DFT results

Crystal & Symmetry & Method & Result \\
\hline
BiIn$_{2}$Sc$_{5}$ & #140 & DFT-r2SCAN & N(E$_{F}$) with SOC 0.69 per eV per atom \\
SnIn$_{14}$Sb & #38 & DFT-r2SCAN & N(E$_{F}$) with SOC 0.44 per eV per atom \\
EuTeO$_{4}$ & #3 & DFT-r2SCAN & N(E$_{F}$) with SOC 0.72 per eV per atom \\
AuNb$_{6}$Ta$_{5}$ & #71 & DFT-r2SCAN & N(E$_{F}$) with SOC 0.91 per eV per atom \\
Ga$_{2}$Au$_{3}$Pd & #12 & DFT-r2SCAN & N(E$_{F}$) with SOC 0.27 per eV per atom \\
Sn$_{2}$ZnNi$_{4}$Y & #166 & DFT-r2SCAN & N(E$_{F}$) with SOC 0.55 per eV per atom \\
PtNiTe$_{3}$ & #166 & r2SCAN+rVV10 & N(E$_{F}$) with SOC 0.38 per eV per atom \\
AlPtSe$_{4}$ & #10 & r2SCAN+rVV10 & N(E$_{F}$) with SOC 0.17 per eV per atom \\
Ca2HfRh4As3 & P-4m2 & DFT-r2SCAN & N(E$_{F}$) with SOC 0.39 per eV per atom \\
WY$_{2}$C$_{2}$ & #136 & DFT-r2SCAN & N(E$_{F}$) with SOC 0.37 per eV per atom; E$_{coh}$ (SOC) 6.63 eV atom⁻¹ \\
Pt$_{2}$CaBa$_{3}$ & #12 & r2SCAN+rVV10 & N(E$_{F}$) with SOC 0.44 per eV per atom \\
IrCo$_{5}$Fe$_{2}$ & #139 & DFT-r2SCAN & N(E$_{F}$) with SOC 0.64 per eV per atom; E$_{coh}$ (SOC) 4.93 eV atom⁻¹ \\
TbPtP & P-6m2 & DFT-r2SCAN & N(E$_{F}$) with SOC 0.39 per eV per atom \\
In$_{2}$Au$_{15}$Y$_{2}$ & #166 & DFT-r2SCAN & N(E$_{F}$) with SOC 0.33 per eV per atom \\
Ir$_{2}$Y$_{3}$ & #164 & DFT-r2SCAN & N(E$_{F}$) with SOC 0.48 per eV per atom; E$_{coh}$ (SOC) 5.81 eV atom⁻¹ \\
La3BiAs & Pnma & r2SCAN+rVV10 & N(E$_{F}$) with SOC 0.52 per eV per atom \\
Ga$_{3}$Au$_{2}$Y$_{3}$ & #63 & DFT-r2SCAN & N(E$_{F}$) with SOC 0.43 per eV per atom \\
AlCuNiTa & #216 & DFT-r2SCAN & N(E$_{F}$) with SOC 0.44 per eV per atom; E$_{coh}$ (SOC) 5.17 eV atom⁻¹ \\
Ir$_{7}$Hf$_{4}$Ge$_{6}$ & #229 & DFT-r2SCAN & N(E$_{F}$) with SOC 0.20 per eV per atom \\
Y4BiSb3 & Pm-3m & r2SCAN+rVV10 & N(E$_{F}$) with SOC 0.10 per eV per atom \\
Ca$_{8}$SbAs$_{5}$ & #82 & r2SCAN+rVV10 & N(E$_{F}$) with SOC 0.62 per eV per atom \\
PtNi$_{2}$Fe & #139 & DFT-r2SCAN & N(E$_{F}$) with SOC 0.86 per eV per atom; E$_{coh}$ (SOC) 4.91 eV atom⁻¹ \\
Sn$_{2}$La$_{6}$ON & #225 & r2SCAN+rVV10 & N(E$_{F}$) with SOC 0.77 per eV per atom \\
PtMo$_{2}$Hf$_{3}$ & #164 & DFT-r2SCAN & N(E$_{F}$) with SOC 0.72 per eV per atom \\